cubic TiV4Cr (space group F-43m, No. 216)
functional: OFR2
cell volume (24 atoms): 327.2 Å³

orthorhombic FeB4 (space group Pnnm, No. 58)
functional: PBEsol
cell volume (10 atoms): 70.69 Å³

tetragonal BiSbO4 (space group I4_1/a, No. 88)
functional: PBEsol
cell volume: 324.2 Å³
number of formula units Z: 4
volume per atom: 13.51 Å³

monoclinic PbSi5C2Ge4 (space group Pm, No. 6)
functional: GFN1-xTB (tight binding)
cell volume (Z = 1): 238.1 Å³

tetragonal Sc2Rh5SnGe2 (space group P4/mbm, No. 127)
functional: r2SCAN
cell volume: 322.2 Å³
number of formula units Z: 2

trigonal VSe2 (space group P-3m1, No. 164)
functional: rev-vdW-DF2
remark: not the ground state
cell volume: 59.07 Å³
number of formula units Z: 1
volume per atom: 19.69 Å³

orthorhombic Ba3Al2Sn2 (space group Immm, No. 71)
functional: PBEsol
cell volume (14 atoms): 484.6 Å³

rhombohedral SrCu4As2 (space group R-3m, No. 166)
functional: TM
cell volume (hexagonal axes): 343.2 Å³
number of formula units Z: 3

FeSi-type OsSi
functional: PBE0
cell volume: 106.5 Å³
number of formula units Z: 4

rhombohedral Hf3Ge3N8 (space group R-3m, No. 166)
functional: r2SCAN
cell volume (hexagonal axes, Z = 3): 489.9 Å³
volume per atom: 11.66 Å³

monoclinic Ag2In (space group Cm, No. 8)
functional: LDA
cell volume (Z = 4): 215.1 Å³

triclinic Cs4Pb3P4S15 (space group P1, No. 1)
functional: r2SCAN
cell volume: 806.5 Å³
number of atoms in the cell: 26

tetragonal K4CdO2F2 (space group I4/mmm, No. 139)
functional: r²SCANh
cell volume: 361.1 Å³
number of atoms in the cell: 18

cubic MgPb3 (space group Pm-3m, No. 221)
functional: TPSS
cell volume: 114.9 Å³
number of atoms in the cell: 4
volume per atom: 28.73 Å³

cubic ScPb2TaO6 (space group Fm-3m)
functional: r2SCAN
cell volume: 537.7 Å³
number of atoms in the cell: 40
volume per atom: 13.44 Å³

rhombohedral BaVO2 (space group R-3m, No. 166)
functional: r2SCAN
remark: not the ground state
cell volume (hexagonal axes): 170.1 Å³
number of formula units Z: 3

monoclinic Y15AlGe16O56 (space group Cm, No. 8)
functional: r2SCAN
cell volume: 1932 Å³
number of atoms in the cell: 176

triclinic AsF4 (space group P1, No. 1)
functional: rVV10
cell volume (Z = 2): 143.3 Å³

orthorhombic CCl4 (space group Cmcm, No. 63)
functional: r²SCAN+D4
cell volume (Z = 4): 506.2 Å³

Ir4Rh4Zn4Al3In (space group P-42m)
functional: HSE06
cell volume (16 atoms): 220.0 Å³

trigonal InGa2N3 (space group P3m1, No. 156)
functional: PET-MAD-S 1.6+D3(BJ) (machine-learned potential)
cell volume: 151.5 Å³
number of atoms in the cell: 12

trigonal Au2Co7Sn3 (space group P3m1, No. 156)
functional: PBEsol
cell volume (12 atoms): 169.2 Å³

tetragonal CaMgGa2Al (space group I-4m2, No. 119)
functional: PBEsol
cell volume: 205.7 Å³
number of atoms in the cell: 10
volume per atom: 20.57 Å³

cubic Mg3ZnN (space group Pm-3m, No. 221)
functional: r2SCAN
cell volume: 76.78 Å³
number of atoms in the cell: 5